Calculations on HfPdAs (space group P-62m) with TM yield a unit cell volume of 149.2 Å³, a number of formula units Z of 3 and a volume per atom of 16.58 Å³. Calculations on tetragonal diplatinum silicide with LDA yield a unit cell volume (6 atoms) of 90.21 Å³. Calculations on Ta2Co2AlAs (space group I-42d) with r2SCAN yield a unit cell volume (Z = 4) of 367.0 Å³. Calculations on LaIr$_{4}$Zn (space group P$\bar{6}$m2, hexagonal) with r2SCAN yield a unit cell volume (6 atoms) of 105.4 Å³. Calculations on Ti$_{3}$NbMoGe$_{3}$ (space group P4mm, tetragonal) with PBEsol yield a unit cell volume (Z = 1) of 126.9 Å³. Calculations on Tm5ZrMnCo9Si2 (space group P3m1) with r2SCAN yield a unit cell volume of 265.1 Å³, a number of atoms in the cell of 18 and a volume per atom of 14.73 Å³. With r2SCAN, we obtain for TiV$_{5}$Cr$_{2}$ (space group I4/mmm, tetragonal) (remark: doubtful: a missing or small moment may come from starting with too little spin, or none) a unit cell volume of 209.4 Å³ and a number of formula units Z of 2. Calculations on PoO2 (space group Fm-3m) with r2SCAN yield a unit cell volume of 162.5 Å³ and a number of atoms in the cell of 12. Calculations on SrCa$_{2}$As$_{2}$P (space group Amm2, orthorhombic) with TM yield a unit cell volume of 638.7 Å³ and a number of formula units Z of 4. With r2SCAN, we obtain for KAu$_{3}$(CN)$_{4}$ (space group R$\bar{3}$m, rhombohedral) a unit cell volume (hexagonal axes, 36 atoms) of 724.3 Å³ and a volume per atom of 20.12 Å³. Calculations on Y$_{2}$PdZnO$_{6}$ (space group R$\bar{3}$, rhombohedral) with WC yield a unit cell volume (hexagonal axes, 30 atoms) of 349.7 Å³. With PBEsol, we obtain for Ir$_{4}$CuAuZn$_{6}$ (space group C2/m, monoclinic) (remark: doubtful: it relaxed to a cell whose proportions differ from the given one's by over 8%) a unit cell volume (Z = 2) of 324.4 Å³. With PET-MAD-S 1.6 (machine-learned potential), we obtain for Na$_{6}$CSe (space group P$\bar{6}$m2, hexagonal) a unit cell volume of 178.1 Å³, a number of formula units Z of 1 and a volume per atom of 22.27 Å³. Calculations on Heusler alloy TiRu$_{2}$Ge with HSE06 yield a unit cell volume (Z = 4) of 217.5 Å³ and a volume per atom of 13.59 Å³. With r²SCAN+rVV10, we obtain for ArSe$_{2}$ (space group C2/c, monoclinic) a unit cell volume of 1611 Å³ and a number of formula units Z of 16. Calculations on stannite-type silver zinc tin sulfide with r2SCAN yield a unit cell volume of 366.0 Å³ and a number of formula units Z of 2.